DFT-r2SCAN predicts that magnesium dimolybdate (MgMo$_2$O$_7$) (P2$_1$) has an average electronic permittivity ε$_{el}$ of 2.98.
MACE-MPA-0 (machine-learned potential) predicts that LaCuSO (R3m) has an E$_{form}$ of -1.9 eV/atom.
DFT-r2SCAN predicts that K3NaBe2H8 (P-3m1) has an effective mass of holes in the a–b plane of 3.4 m₀ and a c-axis hole mass m$_h$,c of 1.0 m₀.
DFT-r2SCAN gives LaPd (Pnma) a plasma frequency of 3.12 eV, a root-mean-square Fermi velocity of 3.80 ×10⁵ m/s, a ρ$_{0λ}$ product of 20.3 ×10⁻¹⁶ Ω m², a minimum plasma frequency of 2.71 eV, a maximum plasma frequency of 3.76 eV and a ρλ along the most favorable axis of 14.3 ×10⁻¹⁶ Ω m².